Simulation summary

At the PBEsol+DMFT level, Cu₂GeS₄ (I4̄2m) shows a coefficient of the T-linear term in the electronic heat capacity of 13.636 mJ/(mol K²).

According to r²SCAN, Sc₄CoPd₃ (P4/mmm) has an E_above_hull of 7 meV per atom, a cohesive energy per atom of 4.91 eV/atom, an electronic DOS g(EF) of 0.51 per eV per atom, an unrenormalised electronic heat capacity coefficient of 9.60 mJ/(mol K²) and a volumetric mass density of 6.68 g cm⁻³.

According to PBEsol+DMFT, TiTa₂Si₆ (C222) (remark: doubtful: differences from other cells or methods may come from unequal k-meshes, smearings or other settings) has a coefficient of the T-linear term in the electronic heat capacity of 4.959 mJ/(mol K²).

At the PBEsol+DMFT level, MgTi3Fe4 (R-3m) shows a coefficient of the T-linear term in the electronic heat capacity of 57.904 mJ/(mol K²).

At the PBEsol+DMFT level, LaRuSnSi (P21/m) (on the lattice of LaRuGeSi) shows a coefficient of the T-linear term in the electronic heat capacity of 3.544 mJ/(mol K²).

According to PBEsol+DMFT, Zr2Nb2CO3 (Cmmm) has a coefficient of the T-linear term in the electronic heat capacity of 7.504 mJ/(mol K²).

According to r²SCAN, DyPt₄In₄ (P6₃/mmc) (remark: 4f levels left out) has an E_above_hull of 0.0 meV per atom, an electronic DOS g(EF) of 0.36 per eV per atom, an unrenormalised electronic heat capacity coefficient of 7.74 mJ/(mol K²), a volumetric mass density of 12.88 g cm⁻³ and a SOC-corrected formation energy of -0.809 eV/atom.

According to PBEsol+DMFT at 600 K with a fixed double counting, ZrTiVMn₃ (P3̄m1) has a DMFT magnetic-ion character of the band-edge states (lesser of the two edge values, 0 if there is no gap or a broad band defines it) of 0.00 % and an electronic heat capacity coefficient by DMFT of 41.4 mJ/(mol K²).

At the r²SCAN+rVV10 level, Ba2Pd3AuSb4 (P-4m2) shows an E_above_hull of 10 meV per atom, a cohesive energy per atom of 4.11 eV/atom, an electronic DOS g(EF) of 0.47 per eV per atom, an unrenormalised electronic heat capacity coefficient of 11.0 mJ/(mol K²), a volumetric mass density of 8.63 g cm⁻³ and a SOC-corrected formation energy of -0.829 eV/atom.

At the r²SCAN level, TiCu₆Al₆ (Immm) shows an E_above_hull of 0.0 meV per atom, a cohesive energy per atom of 4.13 eV/atom, an electronic DOS g(EF) of 0.24 per eV per atom, an unrenormalised electronic heat capacity coefficient of 7.4 mJ/(mol K²) and a volumetric mass density of 5.58 g cm⁻³.

At the r²SCAN level, Ca₂Pd₃Sn (R3̄m) shows an E_above_hull of 0.0 meV per atom, a cohesive energy per atom of 4.09 eV/atom, an electronic DOS g(EF) of 0.26 per eV per atom, an unrenormalised electronic heat capacity coefficient of 3.66 mJ/(mol K²), a volumetric mass density of 7.07 g cm⁻³ and a SOC-corrected formation energy of -0.802 eV/atom.

At the r²SCAN level, RbNdW₂O₈ (C2/c) shows a vibrational contribution to the entropy at 50 K of 25 J/(mol K), a vibrational contribution to the entropy at 100 K of 79 J/(mol K), a vibrational contribution to the entropy at 200 K of 182 J/(mol K), a vibrational contribution to the entropy at 298 K of 265 J/(mol K), a vibrational contribution to the entropy at 600 K of 443 J/(mol K) and a vibrational contribution to the entropy at 1000 K of 588 J/(mol K).

At the r²SCAN+DMFT at 600 K with a fixed double counting level, Ti₂ReIr (P4/mmm) shows a DMFT magnetic-ion character of the band-edge states (lesser of the two edge values, 0 if there is no gap or a broad band defines it) of 0.00 % and an electronic heat capacity coefficient by DMFT of 2.0 mJ/(mol K²).

According to r²SCAN, MnPd₃Pt₂ (Cmmm) has an E_above_hull of 8 meV per atom, a cohesive energy per atom of 4.79 eV/atom, an electronic DOS g(EF) of 0.90 per eV per atom, an unrenormalised electronic heat capacity coefficient of 12.66 mJ/(mol K²), a volumetric mass density of 14.18 g cm⁻³ and a SOC-corrected formation energy of -0.304 eV/atom.

According to r²SCAN, VCoNiGa (I4̄m2) has an E_above_hull of 31 meV per atom, a cohesive energy per atom of 4.51 eV/atom, an electronic DOS g(EF) of 0.76 per eV per atom, an unrenormalised electronic heat capacity coefficient of 7.20 mJ/(mol K²) and a volumetric mass density of 8.26 g cm⁻³.

According to PBEsol+DMFT, Sc₂TiN₃ (P3̄m1) has a coefficient of the T-linear term in the electronic heat capacity of 3.276 mJ/(mol K²).